Simulation summary

formula & space group & case & functional & remark & result & measured \\
\hline
orthorhombic perovskite BaUO₃ & - & - & r2SCAN & - & ρ 8.15 g/cm^3; energy relative to the most stable decomposition products -31 meV per atom; cohesive energy 6.62 eV per atom & BaUO3 (perovskite type): density = 8.324 g/cm³ (X-ray cell volume) \\
Zr₂Si & I4/mcm, #140 & Y_Zr center, 25% Y doping & PBEsol+SOC & - & mean density of states in a window of roughly ±0.4 eV centred on E_F 0.943 states/eV per atom & - \\
Pd₂GeO₆ & C2/m, #12 & - & r2SCAN+rVV10 & - & B/G 1.61; speed of longitudinal sound waves 5.01 km s⁻¹; transverse sound velocity 2.92 km s⁻¹; mean sound speed 3.24 km s⁻¹; Debye temperature T_D 431 K; minimum lattice contribution to the thermal conductivity 1.2 W/mK & - \\
Sn₂Pb₂S₂TeSe & Pm, #6 & under uniaxial strain of -1.2% in the [100] direction & LDA & - & atomic volume 26.5 Å³/atom & - \\
HgCd₂S₃ & Cc, #9 & - & HSE06+SOC & - & largest principal value of the undoped σ/τ tensor at 900 K 0.00059 ×10¹⁸ per Ω m s; undoped conductivity-to-relaxation-time ratio in the second most conductive principal direction at 900 K 0.00058 ×10¹⁸ per Ω m s; undoped electrical conductivity over relaxation time along the third principal axis at 900 K 0.00058 ×10¹⁸ per Ω m s & - \\
Cd₂Al & P6̄2m, #189 & in the Ag₂Al lattice & HSE06 & - & calculated electronic band gap 0.00 eV & - \\
AgPSe₄ & C2/c, #15 & - & HSE06 & - & calculated energy band gap of an isolated layer 1.66 eV & - \\
CuIrF₆ & P1̄, #2 & T/K = 300 & r2SCAN & - & third-order force as a percentage of the second-order force for classical thermal displacements 18; four-phonon scattering as a percentage of all scattering of heat-carrying phonons 9; wave-like tunneling share of κ_L in percent 5 & - \\
LaZn₂AlGe & Imm2, #44 & - & HSE12s+SOC & - & calculated electronic band gap 0.00 eV & - \\
NiSeO₂ & P1, #1 & - & r2SCAN+U & - & m*_DOS (electrons) 8.0 m_e; electron effective density of states (Nc) at 300 K 5.7e+20 per cm³; energy of the next same-spin conduction band above the lowest conduction band 0.25 eV; effective mass (holes) 2.4 m_e; valence band DOS mass 4.9 m_e; VB effective density of states at 300 K 2.8e+20 per cm³ & - \\
Sr₅Zn₂Sn & I4/mcm, #140 & - & r2SCAN & - & incompressibility 25 GPa & - \\
Au4Si & Im-3m & - & r2SCAN & - & color coordinate L* 85; CIELAB red-green coordinate a* 0.00; b* value -3; chroma C* 3 & - \\
AgPdBr₃ & P1̄, #2 & - & HSE06 & - & calculated smallest direct band-gap energy E_g,dir 2.35 eV; calculated band gap in the presence of spin-orbit coupling 2.26 eV & - \\
CaZnSiO4·H2O & Cc & - & r2SCAN & - & RMS atomic displacement (H, a axis, 298 K) 0.139 angstrom; root mean square displacement (RMSD) of H along the crystallographic b axis at 298 K 0.147 angstrom; √⟨u_c²⟩ of H at 298 K 0.153 angstrom; RMS atomic displacement (Si, a axis, 298 K) 0.069 angstrom; root mean square displacement (RMSD) of Si along the crystallographic b axis at 298 K 0.071 angstrom; √⟨u_c²⟩ of Si at 298 K 0.069 angstrom & - \\
BaMn₃Fe₃O₁₁ & Cmcm, #63 & - & r2SCAN+U shifted to the HSE06 gap & - & RI (long-wavelength limit) 2.41; high-frequency dielectric constant 5.79; refractive index at 589 nm 2.60; birefringence Δn at long wavelengths 0.137; Δn(589 nm) 0.177; absorption threshold for vertical transitions at α = 1 μm⁻¹ 2.32 eV & - \\
CaRhAl4 & Pmma & - & r2SCAN & - & Fermi-level DOS projected onto Ca 3d orbitals (per eV per Ca atom) 0.21; Fermi-level DOS projected onto Rh 4d orbitals (per eV per Rh atom) 0.19; Fermi-level DOS projected onto Al 3p orbitals (per eV per Al atom) 0.23 & - \\
Ni₃CuAl₂ & P4/mmm, #123 & (110) slab, 8.2 Å thick film & MS-B86bl & doubtful: it includes the strain energy of another functional's geometry & specific surface energy 1.75 J/m² & - \\
C₁₃H₈ClCuN₅O & P2₁/m, #11 & - & r2SCAN+rVV10 & - & d_NN(C–H) 1.08 angstrom; d_NN(C–O) 1.23 angstrom; d_NN(C–N) 1.30 angstrom; d_NN(Cu–N) 1.90 angstrom; d_NN(Cu–Cl) 2.23 angstrom & - \\
MnCo₄Al₅ & P4/mmm, #123 & - & r2SCAN & - & first moment of the normalized manganese partial phonon density of states 214 cm-1; first moment of the normalized cobalt partial phonon density of states 226 cm-1; first moment of the normalized aluminum partial phonon density of states 326 cm-1 & - \\
Ti5Al2C3 & R-3m & - & r2SCAN & - & phonon energy at 50% accumulation of the 77 K electrical resistivity 25 meV & - \\
MgPb₂Se₃ & P3̄m1, #164 & biaxially strained by +2.4% in the (0001) plane, cell otherwise fixed & r2SCAN & - & hole effective mass (harmonic mean over directions) 0.223 m_e; E(ε) − E(0) 10.98 meV per atom; average in-plane stress (σ_xx + σ_yy)/2 (tensile > 0) 2.683 GPa & - \\
Cs₄Rb₂BiAs & P6̄m2, #187 & - & r2SCAN+SOC & - & electronic band gap at the r2SCAN+SOC level 0.07 eV & - \\
antiperovskite Eu₃PbO & - & - & r2SCAN & - & maximum on-site magnetic moment 6.67 μ_B; net magnetization 1.93 T; absolute spin polarisation at the Fermi level 97 %; min(E_non-FM) − E_FM 26 meV per magnetic atom & - \\
Rh₅Si₃ & Pbam, #55 & (111) slab & PBEsol & - & specific surface energy 2.29 J/m² & - \\
perovskite CeScO₃ & - & - & r2SCAN+U & - & RMS atomic displacement (Ce, a axis, 298 K) 0.070 angstrom; root mean square displacement (RMSD) of Ce along the crystallographic b axis at 298 K 0.084 angstrom; √⟨u_c²⟩ of Ce at 298 K 0.072 angstrom; RMS atomic displacement (Sc, a axis, 298 K) 0.064 angstrom; root mean square displacement (RMSD) of Sc along the crystallographic b axis at 298 K 0.062 angstrom; √⟨u_c²⟩ of Sc at 298 K 0.063 angstrom & - \\
Zr₄CS₅ & C2/m, #12 & - & r2SCAN & - & C44 59.0 GPa; C55 38.8 GPa; C66 58.8 GPa; C15 1.6 GPa; C25 -7.8 GPa; C35 -11.5 GPa & - \\
C₁₄H₁₄CoN₂O₈ & P1̄, #2 & - & r2SCAN+rVV10 & - & C44 14.1 GPa; C55 13.0 GPa; C66 11.7 GPa; C14 -4.6 GPa; C15 8.0 GPa; C16 -10.8 GPa & - \\
Y₁₁Nb₃O₂₄ & P1, #1 & - & r2SCAN & signs depend on the cell's orientation & piezoelectric stress constant (e31) 0.42 C/m2; piezoelectric stress constant (e32) 0.04 C/m2; piezoelectric stress constant (e33) 0.47 C/m2; piezoelectric stress constant (e34) 0.81 C/m2; piezoelectric stress constant (e35) 0.01 C/m2; piezoelectric stress constant (e36) -0.30 C/m2 & - \\
RbO(011) (Immm)/MgTa₂O₆(101) (P4₂/mnm) & - & - & r2SCAN+rVV10 with HSE06 band edges & - & hole barrier from the film into the substrate 3.17 eV; electron barrier from the substrate into the film 2.22 eV & - \\
BeCd₂ZnS₄ & R3m, #160 & under uniaxial strain of +2.4% in the [112̄0] direction & r2SCAN & - & atomic volume 21.2 Å³/atom & - \\
Rb₂TiSeS₂ & P1̄, #2 & - & r2SCAN+rVV10 & - & atomic volume 32.1 Å³/atom & - \\
LaScIr & P4/nmm, #129 & - & rSCAN & - & atomic volume 23.9 Å³/atom & - \\